DFT results

| Crystal | Symmetry | Functional | Result |
|---|---|---|---|
| orthorhombic Ag3 Pd5 | Cmmm | HISS | unit cell volume 254.4 Å³; number of formula units Z 2 |
| BP | P63/mmc | LDA | unit-cell volume (4 atoms) 61.73 Å³ |
| rhombohedral I2 La2 Te1 | R-3m | r2SCAN+rVV10 | unit cell volume (hexagonal axes) 578.7 Å³; number of atoms in the cell 15 |
| trigonal S3 Se2 Te3 Zr4 | P3m1 | SCAN+rVV10 | unit cell volume 318.2 Å³; number of formula units Z 1 |